DFT results

| Formula | Symmetry | Method | Result |
|---|---|---|---|
| Ba2YScS5 | No. 36 | r²SCAN+rVV10 | C_V at 50 K 61.2 J/(mol K); C_V at 100 K 134.1 J/(mol K); C_V at 200 K 191.7 J/(mol K); C_V at 298 K 207.9 J/(mol K); C_V at 600 K 220.5 J/(mol K); C_V at 1000 K 223.2 J/(mol K) |
| BaTaO3 | Pm-3m | DFT-r2SCAN | C_V at 50 K 20.0 J/(mol K); C_V at 100 K 47.5 J/(mol K); C_V at 200 K 83.5 J/(mol K); C_V at 298 K 101.5 J/(mol K); C_V at 600 K 118.0 J/(mol K); C_V at 1000 K 122.0 J/(mol K) |
| MgMnHfSe4 | No. 74 | DFT-r2SCAN | C_V at 50 K 64.4 J/(mol K); C_V at 100 K 121.1 J/(mol K); C_V at 200 K 156.8 J/(mol K); C_V at 298 K 165.9 J/(mol K); C_V at 600 K 172.2 J/(mol K); C_V at 1000 K 173.6 J/(mol K) |
| Hg3Te2S | No. 36 | r²SCAN+rVV10 | C_V at 50 K 84.0 J/(mol K); C_V at 100 K 119.4 J/(mol K); C_V at 200 K 139.8 J/(mol K); C_V at 298 K 145.2 J/(mol K); C_V at 600 K 148.2 J/(mol K); C_V at 1000 K 149.4 J/(mol K) |
| chalcopyrite Ga2AsP | No. 122 | DFT-r2SCAN | C_V at 50 K 22.0 J/(mol K); C_V at 100 K 50.8 J/(mol K); C_V at 200 K 80.0 J/(mol K); C_V at 298 K 89.6 J/(mol K); C_V at 600 K 97.2 J/(mol K); C_V at 1000 K 98.8 J/(mol K) |
| DyCo3B2 | No. 191 | DFT-r2SCAN | C_V at 50 K 19.2 J/(mol K); C_V at 100 K 55.8 J/(mol K); C_V at 200 K 100.2 J/(mol K); C_V at 298 K 121.8 J/(mol K); C_V at 600 K 141.6 J/(mol K); C_V at 1000 K 146.4 J/(mol K) |
| CoSbS | Pbca | DFT-r2SCAN | C_V at 50 K 11.1 J/(mol K); C_V at 100 K 34.5 J/(mol K); C_V at 200 K 58.8 J/(mol K); C_V at 298 K 66.9 J/(mol K); C_V at 600 K 72.6 J/(mol K); C_V at 1000 K 74.1 J/(mol K) |
| BaW2O6 | No. 12 | r²SCAN+U | C_V at 50 K 43.2 J/(mol K); C_V at 100 K 83.7 J/(mol K); C_V at 200 K 138.6 J/(mol K); C_V at 298 K 171.9 J/(mol K); C_V at 600 K 207.9 J/(mol K); C_V at 1000 K 217.8 J/(mol K) |
| Cs3Ga2F9 | No. 194 | DFT-r2SCAN | C_V at 50 K 106 J/(mol K); C_V at 100 K 186 J/(mol K); C_V at 200 K 269 J/(mol K); C_V at 298 K 305 J/(mol K); C_V at 600 K 336 J/(mol K); C_V at 1000 K 344 J/(mol K) |
| BaGaSb | No. 156 | r²SCAN+rVV10 | C_V at 50 K 38.4 J/(mol K); C_V at 100 K 60.9 J/(mol K); C_V at 200 K 70.8 J/(mol K); C_V at 298 K 72.9 J/(mol K); C_V at 600 K 74.4 J/(mol K); C_V at 1000 K 74.7 J/(mol K) |
| Sr4FeRuO8 | No. 65 | r²SCAN+U | C_V at 50 K 56 J/(mol K); C_V at 100 K 144 J/(mol K); C_V at 200 K 245 J/(mol K); C_V at 298 K 290 J/(mol K); C_V at 600 K 332 J/(mol K); C_V at 1000 K 343 J/(mol K) |
| DyCoSn2 | No. 2 | DFT-r2SCAN | C_V at 50 K 42.8 J/(mol K); C_V at 100 K 74.8 J/(mol K); C_V at 200 K 92.0 J/(mol K); C_V at 298 K 96.0 J/(mol K); C_V at 600 K 98.8 J/(mol K); C_V at 1000 K 99.6 J/(mol K) |
| NiGaCr4S8 | No. 216 | DFT-r2SCAN | C_V at 50 K 43 J/(mol K); C_V at 100 K 143 J/(mol K); C_V at 200 K 263 J/(mol K); C_V at 298 K 305 J/(mol K); C_V at 600 K 337 J/(mol K); C_V at 1000 K 344 J/(mol K) |
| NiTiF6 | No. 148 | r²SCAN+U | C_V at 50 K 26.4 J/(mol K); C_V at 100 K 75.2 J/(mol K); C_V at 200 K 135.2 J/(mol K); C_V at 298 K 162.4 J/(mol K); C_V at 600 K 188.8 J/(mol K); C_V at 1000 K 195.2 J/(mol K) |
| perovskite PrScO3 | - | DFT-r2SCAN | C_V at 50 K 15.0 J/(mol K); C_V at 100 K 40.5 J/(mol K); C_V at 200 K 80.5 J/(mol K); C_V at 298 K 100.0 J/(mol K); C_V at 600 K 117.5 J/(mol K); C_V at 1000 K 122.0 J/(mol K) |
| Na3B3O5(OH)2 | No. 62 | DFT-r2SCAN | C_V at 50 K 30 J/(mol K); C_V at 100 K 92 J/(mol K); C_V at 200 K 166 J/(mol K); C_V at 298 K 214 J/(mol K); C_V at 600 K 296 J/(mol K); C_V at 1000 K 333 J/(mol K) |
| AgGaO2 | I-42d | DFT-r2SCAN | C_V at 50 K 26.4 J/(mol K); C_V at 100 K 45.2 J/(mol K); C_V at 200 K 68.0 J/(mol K); C_V at 298 K 80.4 J/(mol K); C_V at 600 K 93.6 J/(mol K); C_V at 1000 K 97.6 J/(mol K) |
| monoclinic La2SiO5 | - | DFT-r2SCAN | C_V at 50 K 27.2 J/(mol K); C_V at 100 K 69.6 J/(mol K); C_V at 200 K 122.4 J/(mol K); C_V at 298 K 149.6 J/(mol K); C_V at 600 K 182.4 J/(mol K); C_V at 1000 K 192.8 J/(mol K) |
| CaNiF6 | No. 148 | r²SCAN+U | C_V at 50 K 34.4 J/(mol K); C_V at 100 K 73.6 J/(mol K); C_V at 200 K 130.4 J/(mol K); C_V at 298 K 159.2 J/(mol K); C_V at 600 K 187.2 J/(mol K); C_V at 1000 K 195.2 J/(mol K) |
| Ca2Pd3O8 | No. 166 | DFT-r2SCAN | C_V at 50 K 23 J/(mol K); C_V at 100 K 78 J/(mol K); C_V at 200 K 181 J/(mol K); C_V at 298 K 240 J/(mol K); C_V at 600 K 299 J/(mol K); C_V at 1000 K 315 J/(mol K) |
| MgCdTe2 | No. 38 | r²SCAN+rVV10 | C_V at 50 K 46.0 J/(mol K); C_V at 100 K 73.6 J/(mol K); C_V at 200 K 91.2 J/(mol K); C_V at 298 K 95.6 J/(mol K); C_V at 600 K 98.8 J/(mol K); C_V at 1000 K 99.2 J/(mol K) |
| IrSiTe | P21/c | DFT-r2SCAN | C_V at 50 K 15.6 J/(mol K); C_V at 100 K 39.3 J/(mol K); C_V at 200 K 60.3 J/(mol K); C_V at 298 K 67.2 J/(mol K); C_V at 600 K 72.9 J/(mol K); C_V at 1000 K 74.1 J/(mol K) |
| Sn3Te4 | No. 166 | r²SCAN+rVV10 | C_V at 50 K 104.3 J/(mol K); C_V at 100 K 150.5 J/(mol K); C_V at 200 K 168.0 J/(mol K); C_V at 298 K 171.5 J/(mol K); C_V at 600 K 173.6 J/(mol K); C_V at 1000 K 174.3 J/(mol K) |
| Cs2AgVS4 | No. 70 | r²SCAN+rVV10 | C_V at 50 K 82.4 J/(mol K); C_V at 100 K 127.2 J/(mol K); C_V at 200 K 167.2 J/(mol K); C_V at 298 K 182.4 J/(mol K); C_V at 600 K 194.4 J/(mol K); C_V at 1000 K 197.6 J/(mol K) |
| Ca4GeSe5 | I4 | r²SCAN+rVV10 | C_V at 50 K 85 J/(mol K); C_V at 100 K 174 J/(mol K); C_V at 200 K 226 J/(mol K); C_V at 298 K 238 J/(mol K); C_V at 600 K 247 J/(mol K); C_V at 1000 K 248 J/(mol K) |
| C5H3N3 | No. 19 | r²SCAN+rVV10 | C_V at 50 K 32 J/(mol K); C_V at 100 K 55 J/(mol K); C_V at 200 K 85 J/(mol K); C_V at 298 K 113 J/(mol K); C_V at 600 K 179 J/(mol K); C_V at 1000 K 221 J/(mol K) |
| Y5Si4 | No. 14 | DFT-r2SCAN | C_V at 50 K 55.8 J/(mol K); C_V at 100 K 133.2 J/(mol K); C_V at 200 K 192.6 J/(mol K); C_V at 298 K 208.8 J/(mol K); C_V at 600 K 220.5 J/(mol K); C_V at 1000 K 223.2 J/(mol K) |
| Ba3CoSn2O9 | No. 164 | r²SCAN+U | C_V at 50 K 60 J/(mol K); C_V at 100 K 158 J/(mol K); C_V at 200 K 267 J/(mol K); C_V at 298 K 314 J/(mol K); C_V at 600 K 357 J/(mol K); C_V at 1000 K 368 J/(mol K) |
| Sr2MnPdO6 | No. 148 | r²SCAN+U | C_V at 50 K 33 J/(mol K); C_V at 100 K 93 J/(mol K); C_V at 200 K 169 J/(mol K); C_V at 298 K 204 J/(mol K); C_V at 600 K 236 J/(mol K); C_V at 1000 K 244 J/(mol K) |
| RbC3O3 | No. 12 | DFT-r2SCAN | C_V at 50 K 0.67 k_B per atom; C_V at 100 K 1.03 k_B per atom; C_V at 200 K 1.49 k_B per atom; C_V at 298 K 1.80 k_B per atom; C_V at 600 K 2.39 k_B per atom; C_V at 1000 K 2.72 k_B per atom |
| ZnV2O4 | I41/a | r²SCAN+U | C_V at 50 K 11.9 J/(mol K); C_V at 100 K 42.7 J/(mol K); C_V at 200 K 99.4 J/(mol K); C_V at 298 K 130.9 J/(mol K); C_V at 600 K 161.7 J/(mol K); C_V at 1000 K 169.4 J/(mol K) |
| Y6AsO12 | R-3 | DFT-r2SCAN | C_V at 50 K 49 J/(mol K); C_V at 100 K 154 J/(mol K); C_V at 200 K 306 J/(mol K); C_V at 298 K 378 J/(mol K); C_V at 600 K 446 J/(mol K); C_V at 1000 K 464 J/(mol K) |